Calculated properties

Ca$_2$CoPt$_3$Si$_4$ (space group P$\bar{4}$m2, no. 115) was studied in r2SCAN, where its volume of the unit cell (10 atoms) equals 168.5 Å³.
Within r2SCAN, MgGaAl (space group P-6m2) is found to have a unit cell volume (Z = 1) of 54.21 Å³ and a volume per atom of 18.07 Å³.
Ti$_3$Fe$_2$Pd$_2$As$_4$ (space group Pm, no. 6) was studied in r2SCAN, where its volume of the unit cell equals 176.1 Å³, its number of formula units Z equals 1 and its volume per atom equals 16.01 Å³.
Pt$_{10}$GaPb (space group Pmmm, no. 47) was studied in HSE06, where its unit-cell volume equals 187.8 Å³ and its number of atoms in the cell equals 12.
SnSi3 (space group P-4m2) was studied in PBEsol, where its cell volume V (4 atoms) equals 92.92 Å³.
HfSe$_3$ (space group P2$_1$/m, no. 11) was studied in optB86b-vdW, where its unit-cell volume (Z = 2) equals 187.3 Å³.
Within r²SCAN+rVV10, NiAs-type ZrTe (space group P63/mmc) is found to have a unit cell volume of 95.32 Å³ and a number of formula units Z of 2.
FeNiB$_2$ (space group Pmn2$_1$, no. 31) was studied in PET-OMAD-S (machine-learned potential), where its volume of the conventional unit cell (Z = 2) equals 61.61 Å³.
Bi$_3$Sb (space group Pmc2$_1$, no. 26) was studied in r2SCAN, where its volume of the conventional unit cell equals 286.7 Å³ and its number of atoms in the cell equals 8.
Ti3Ni4 (space group R-3) was studied in MEAM (force field), where its unit cell volume (hexagonal axes) equals 552.9 Å³, its number of atoms in the cell equals 42 and its volume per atom equals 13.16 Å³.
Sr$_6$Cr$_2$Rh$_3$O$_{15}$ (space group R32, no. 155) was studied in PBE+U, where its volume of the unit cell (hexagonal axes, 78 atoms) equals 1090 Å³.
K$_2$Zr$_3$Pd$_9$P$_7$ (space group P$\bar{6}$, no. 174) was studied in r²SCAN+rVV10, where its unit cell volume equals 344.8 Å³ and its number of formula units Z equals 1.
Y$_5$Ni$_2$Sn (space group I4/mcm, no. 140) was studied in r2SCAN, where its unit cell volume equals 789.1 Å³, its number of atoms in the cell equals 32 and its volume per atom equals 24.66 Å³.
Within r²SCAN+D3(BJ), YInSb2S8 (space group C2/m, no. 12) is found to have a unit cell volume (24 atoms) of 568.1 Å³.
Within HSE06, TaW$_3$Mo$_4$ (space group Pmmm, no. 47) is found to have a volume of the unit cell of 126.7 Å³ and a number of atoms in the cell of 8.
Within PBEsol, PbCaSb$_4$O$_{12}$ (space group P$\bar{3}$1m, no. 162) is found to have a volume of the conventional unit cell (18 atoms) of 251.2 Å³ and a volume per atom of 13.95 Å³.
Within r2SCAN, CaMgHfZrN4 (space group P2/m) is found to have a cell volume V of 98.78 Å³ and a number of formula units Z of 1.
Li3PSe4 (space group I-42m) was studied in LDA+U, where its unit cell volume equals 342.6 Å³ and its number of formula units Z equals 2.
Ti2SiGe (space group Pmmm) was studied in LAK, where its conventional cell volume equals 62.29 Å³ and its number of formula units Z equals 1.
CsCl-type TiFe was studied in PET-OMat-S (machine-learned potential), where its unit cell volume equals 25.77 Å³ and its number of atoms in the cell equals 2.
Within PET-MAD-S 1.6 (machine-learned potential), ZrTiGe$_2$Te$_2$ (space group P4mm, no. 99) is found to have a unit cell volume of 126.5 Å³, a number of atoms in the cell of 6 and a volume per atom of 21.08 Å³.
Within PET-MAD-S 1.6 (machine-learned potential), Mg5ZnS2Se2Te2 (space group P1) is found to have a unit cell volume (Z = 1) of 318.5 Å³.
Within PET-OMat-S (machine-learned potential), Cu$_{15}$Al$_4$ (space group P4/mmm, no. 123) is found to have a volume of the conventional unit cell (Z = 1) of 240.3 Å³ and a volume per atom of 12.65 Å³.
Within PBEsol, BaFe$_2$ZrO$_6$ (space group R3, no. 146) is found to have a volume of the unit cell (hexagonal axes) of 360.3 Å³ and a number of atoms in the cell of 30.